BaCuO2 (Pnma) by PBEsol → unit cell volume 251.2 Å³, number of formula units Z 4
zircon-type ZrSiO₄ by r2SCAN+D4 → cell volume V (Z = 4) 261.4 Å³
α-tungstia (P4/nmm, no. 129) by r²SCAN → cell volume 112.1 Å³, number of formula units Z 2
monoclinic Ba₂CdC₃N₆ (C2/m, no. 12) by PBEsol → volume of the conventional unit cell (Z = 2) 411.8 Å³
rock-salt silver monobromide (Fm3̄m, no. 225) by PBEsol → cell volume V 182.5 Å³, number of atoms in the cell 8
rhombohedral RbSnSb (R3m, no. 160) by r²SCAN → cell volume (hexagonal axes) 354.1 Å³, number of atoms in the cell 9
rhombohedral LiAg₃H₄F₈ (R3̄m, no. 166) by PET-MAD-S 1.6 (machine-learned potential) → volume of the conventional unit cell (hexagonal axes) 596.7 Å³, number of formula units Z 3, volume per atom 12.43 Å³
Ti3Ta2NbC6 (P-3m1) by rSCAN → unit cell volume 127.6 Å³, number of atoms in the cell 12
AlB4P4Sb (I-4) by PBEsol → unit cell volume 284.2 Å³, number of formula units Z 2, volume per atom 14.21 Å³
h-MgO (P63/mmc) by PBEsol+D3 → volume of the conventional unit cell 43.78 Å³, number of atoms in the cell 4
lepidocrocite-type vanadium(III) oxide hydroxide (Cmc2₁, no. 36) by r2SCAN+U+rVV10 → conventional cell volume (Z = 4) 147.7 Å³
hexagonal GeSiC₂ (P6̄m2, no. 187) by MACE-MPA-0+D3(BJ) (machine-learned potential) (remark: doubtful: it relaxed to a cell whose proportions differ from the given one's by over 8%) → unit cell volume 61.46 Å³, number of formula units Z 1